Q: What does r²SCAN+rVV10 give for Gd$_2$PbBr$_2$ (space group P$\bar{3}$m1, no. 164)?
A: The magnetic moment per atom is 0.0 μB/atom.

Q: What does r²SCAN+U+rVV10 give for VOBr$_2$ (space group Immm, no. 71)?
A: The formation energy is -1.4 eV atom⁻¹.

Q: What does DFT (r2SCAN) give for NiAl2S4 (space group Imma)?
A: The energy above the ground-state hull is 28 meV/atom, the cohesive energy (E$_{coh}$) is 4.38 eV atom⁻¹ and the crystallographic density D$_x$ is 3.27 g/cc.

Q: What does DFT (r2SCAN) give for SnNa$_4$O$_3$ (space group Cc, no. 9)?
A: The shear modulus is 24 GPa and the E-modulus is 60 GPa.

Q: What does r²SCAN+rVV10 give for RbTlHgCl6 (space group P312)?
A: The electron effective mass m* is 0.97 m0.

Task: estimate the r²SCAN+D3(BJ)-ATM result for an As-for-Te substitution (AsTe) (6-fold site) in SnRb$_2$Te$_5$ (space group Fmmm, no. 69) (1 of 20 replaced).
Answer: net magnetic moment of the simulation cell (spin only) 1 Bohr magnetons and maximum spin magnetic moment on a single atom 0.335 Bohr magnetons

Q: What does DFT (r2SCAN) give for Zr$_{10}$Ge$_6$C (space group P$\bar{3}$1m, no. 162)?
A: The resistivity temperature coefficient α at 300 K is 0.36 % per K, the volume resistivity at 77 K is 12 μΩ·cm, the 300 K resistivity of a 8 nm line along the most conductive of the three axes is 49 μΩ·cm, the electronic mean free path λ at T = 300 K weighted by contribution to the current is 4.3 nm, the Drude lifetime τ$_D$ at T = 300 K is 12 fs and the electronic thermal conductivity from the Wiedemann–Franz law at 300 K is 9.9 W m-1 K-1.

Task: estimate the DFT (r2SCAN) result for NiLi$_2$Ge (space group F$\bar{4}$3m, no. 216).
Answer: bulk modulus K 83 GPa

Q: What does DFT (r2SCAN) give for Zn$_3$ZrSc$_5$ (space group P6$_3$/mcm, no. 193)?
A: The electric field gradient V$_{zz}$ at Zr is -5.15 ×10²¹ V/m², the Zr-site field-gradient asymmetry parameter is 0.06, the absolute value of the nuclear quadrupole coupling constant of zirconium is 21.9 MHz, the highest ν$_{NQR}$(Zr) is 6.57 MHz, the electric field gradient V$_{zz}$ at Zn is -0.53 ×10²¹ V/m² and the Zn-site field-gradient asymmetry parameter is 0.22.

Q: What does DFT (r2SCAN) give for CrMn$_4$S$_8$ (space group R$\bar{3}$m, no. 166)?
A: The logarithmic derivative of the magnetic moment with respect to volume is 0.50 and the bulk modulus is 58.5 GPa.

Q: What does hybrid DFT (HSE06) give for half-Heusler PtDySb (100) (terminated by a half-occupied layer of Pt over DySb, from the bulk band edges) (remark: 4f levels left out)?
A: The surface electron affinity (EA) is 3.2 eV.

Task: estimate the HSEsol result for Mg3(PO4)2 (space group P21/c).
Answer: magnetic moment per atom 0.0 μB/atom